formula	symmetry	method	result
Al2CO	P-4m2	r2SCAN+SOC	valence-band spin-splitting energy 0.00 meV; conduction-electron spin splitting 0.00 meV
Cs2PtSb2	Cmcm, No. 63	r2SCAN+SOC	valence-band spin-splitting energy 0.00 meV; k-linear spin-splitting coefficient of the valence band 0.00 eV Å; conduction-electron spin splitting 0.00 meV; k-linear conduction-band spin-splitting coefficient 0.00 eV Å
alpha-KrF2	I4/mmm	r2SCAN+SOC	valence-band spin-splitting energy 0.00 meV; k-linear spin-splitting coefficient of the valence band 0.00 eV Å; conduction-electron spin splitting 0.00 meV; k-linear conduction-band spin-splitting coefficient 0.00 eV Å
BrRhTe2	C2/m, No. 12	r2SCAN+SOC	valence-band spin-splitting energy 0.00 meV; k-linear spin-splitting coefficient of the valence band 0.00 eV Å; conduction-electron spin splitting 0.00 meV; k-linear conduction-band spin-splitting coefficient 0.00 eV Å